compound & symmetry & case & method & remark & result \\
\hline
ordered Mg$_{0.5}$Hg$_{0.25}$Zn$_{0.25}$S & Pmn2$_{1}$, no. 31 & - & Meep, on r²SCAN with the gap of HSE06 & - & flat-lens zone efficiency at λ = 365 nm 39.6 % \\
Ca$_{16}$Zr$_{9}$Ta$_{7}$O$_{41}$N$_{7}$ & P1, no. 1 & gap: HSE06, wavelength: 365, pitch: 164, height: 292 & an index that was given by hand & with an index that was given by hand & flat-lens zone efficiency at λ = 365 nm 73.5 %; n$_{film}$(365 nm) 2.37; k (film, λ = 365 nm) 0.01 \\
scandium niobate & I4$_{1}$md, no. 109 & gap: HSE06, wavelength: 365, pitch: 164, height: 292 & an index that was given by hand & with an index that was given by hand & flat-lens zone efficiency at λ = 365 nm 90 %; n$_{film}$(365 nm) 2.60; k (film, λ = 365 nm) 0.00 \\